formula, space group, theory, nearest neighbours (W–W) [Å], nearest neighbours (Ti–W) [Å]
Ti₃W intermetallic, "P2₁/m, #11", r²SCAN, 2.67, 2.71